According to DFT-r2SCAN, the Ca impurity in Cu at T = 450 K has a Gibbs energy of GB segregation of -1.37 eV, an E_seg at the most stable site of -1.51 eV and a ΔV per solute atom of 14.2 Å³.

At the DFT-r2SCAN level, P in Mo at 600 K shows a Gibbs energy of GB segregation of -1.762 eV, an E_seg at the most stable site of -2.659 eV and a ΔV per solute atom of -4.477 Å³.